DFT results

r2SCAN+rVV10 with independent particles and HSE06's gap, at 589 nm run on LiLuBr2Cl2 (P2/c), gap: HSE06, wavelength: 589, thickness: 500 finished: n at 589 nm (for ħω < direct E_g) = 1.87, birefringence Δn at 589 nm for a photon energy below the direct gap = 0.068
r2SCAN+rVV10 with independent particles and HSE06's gap, at 589 nm run on SbS2 (C2/m), gap: HSE06, wavelength: 589, thickness: 500 finished: n at 589 nm (for ħω < direct E_g) = 3.35, birefringence Δn at 589 nm for a photon energy below the direct gap = 0.951
r2SCAN with independent particles and r2SCAN's gap, at 589 nm run on CsLuF4 (P21/c), gap: own, wavelength: 589, thickness: 500 finished: n at 589 nm (for ħω < direct E_g) = 1.53, birefringence Δn at 589 nm for a photon energy below the direct gap = 0.017
r2SCAN with independent particles and HSE06's gap, at 589 nm run on AlSnSbO6 (P312), gap: HSE06, wavelength: 589, thickness: 500 finished: n at 589 nm (for ħω < direct E_g) = 1.94, birefringence Δn at 589 nm for a photon energy below the direct gap = 0.052
r2SCAN with independent particles and G0W0's gap, at 589 nm run on ordered Hf0.5Zr0.5OSe (R3), gap: G0W0, wavelength: 589, thickness: 500 finished: n at 589 nm (for ħω < direct E_g) = 2.81, birefringence Δn at 589 nm for a photon energy below the direct gap = 0.000
r2SCAN+rVV10 with independent particles and r2SCAN+rVV10's gap, at 589 nm run on CsBrF6 (R-3), gap: own, wavelength: 589, thickness: 500 finished: n at 589 nm (for ħω < direct E_g) = 1.87, birefringence Δn at 589 nm for a photon energy below the direct gap = 0.001
r2SCAN+rVV10 with independent particles and HSE06's gap, at 589 nm run on Cs3MgBrCl4 (I4/mcm), gap: HSE06, wavelength: 589, thickness: 500 finished: n at 589 nm (for ħω < direct E_g) = 1.66, birefringence Δn at 589 nm for a photon energy below the direct gap = 0.004